## K4NiBr6 [R-3c]
r2SCAN+U+rVV10 results
Curie Weiss temperature: -4.1 K

## Ra2MoF8 [C2/m]
r2SCAN+U results
Curie Weiss temperature: -0.56 K

## MgV4O10·4H2O [No. 2]
r2SCAN+U results
Curie Weiss temperature: 12 K

## AgRuO3 [No. 47]
r2SCAN results
remark: The state that began with all its spins parallel has lost its moments, and lies 55 meV per spin above this order in r2SCAN, which is far less than parallel spins do in the model. So its spins don't follow the model, and none of these values can be relied on
Curie Weiss temperature: -213 K

## Ni5Ir3 [No. 65]
r2SCAN results
Curie Weiss temperature: 153 K